Calculated properties

Rh2Ni3B2 (C2/m) by r²SCAN → elastic constant (C11) 336 GPa, elastic constant (C12) 231 GPa, elastic constant (C13) 199 GPa, elastic constant (C22) 327 GPa, elastic constant (C23) 223 GPa, elastic constant (C33) 308 GPa
MgS2O6F2 (P-3), negative charge carriers (e⁻) by r2SCAN + spin-orbit coupling → Seebeck coefficient at 300 K (doping 1e+18 per cm³) -428 μV/K, Seebeck coefficient at 300 K (doping 1e+19 per cm³) -236 μV/K, Seebeck coefficient at 300 K (doping 1e+20 per cm³) -81 μV/K
MgSiS3 (P21/m) by HSE → calculated layer band gap 3.05 eV
BiNi2LaAs (P4/nmm) by r²SCAN → unscreened plasma energy of free electrons 3.59 eV, least unscreened plasma energy over polarisations 2.58 eV, lowest plasmon 14.49 eV, sunlight absorbed by an opaque piece 47 %, daylight through a 10 nm film 30 %, width of hyperbolic range 0.00 eV
Bi2HgBa2 (Cmc21) by r2SCAN+rVV10 → permittivity at 633 nm (ε1) 15, permittivity at 633 nm (ε2) 17
beta-MoGe2 (I4/mmm), +4.5% shear strain between [001] and [100] by HSE12 → density of states within about 0.2 eV of the Fermi level 0.062 states/eV per atom, energy relative to the unstrained cell 17.36 meV/atom, shear stress 8.373 GPa
Ca3BiRu4O14 (R-3m) by r²SCAN → electron mass (in the ab plane) 1.9 m_e, electron mass (along c) 0.95 m_e
calcite-type FeBO3 (R-3c) by r2SCAN+U (remark: without LO-TO splitting) → top optical phonon 1228 cm-1
InSnBi (Pnma), +1% biaxial strain in the (010) plane by GGA-PBEsol → density of states within about 0.4 eV of the Fermi level 0.499 states/eV per atom
PtLaCaSr2 (P4/mmm) by r²SCAN → electrons per atom (filled shells, La 5d) 2.4, band centre from the Fermi level (filled shells, La 5d) -1.64 eV, electrons per atom (filled shells, La 4f) 0.2, band centre from the Fermi level (filled shells, La 4f) -2.65 eV, electrons per atom (filled shells, Pt 5d) 9.2, band centre from the Fermi level (filled shells, Pt 5d) -3.59 eV
CuPt-ordered Ga2AsP, (11-20) surface by r²SCAN → surface ionization energy 5.31 eV
orthorhombic antiperovskite Ca3SiO (Pnma), Si_i, in the growth regime where the defect forms most readily by r2SCAN with HSE06 band edges → formation energy with Fermi level at valence band top (charge -2) 2.63 eV